NaLaNiH6 (space group P3m1) | r2SCAN | calculated bandgap 0.7 eV
TiPdZn2 (space group F-43m) | vdW-DF | calculated bandgap 0.0 eV
Hf3SnO8 (space group P-43m) | HSE06 | calculated bandgap 5.8 eV
ScAu3 (space group Pm-3m) | r2SCAN | calculated bandgap 0.0 eV
Rb2AuBr5 (space group I4mm) | HSE06 | calculated bandgap 1.5 eV
CuAsSe4 (space group I-4) | MS-B86bl | calculated bandgap 0.0 eV
olivine-type Mg2SiSe4 | DD-r2SCANH with spin-orbit coupling | calculated bandgap 3.6 eV
CuC10N2H8I2Cl2 (space group P-1) | HSE06 | calculated bandgap 3.1 eV
Ni3Pd (space group I4/mmm) | HSE06 | calculated bandgap 0.0 eV
AgAl11O17 (space group Cmcm) | HSE06 | calculated bandgap 5.0 eV
CsRbNpCl6 (space group P-31c) | r2SCAN+U | calculated bandgap 2.5 eV
K3NpO4 (space group P2/c) | r2SCAN | calculated bandgap 1.2 eV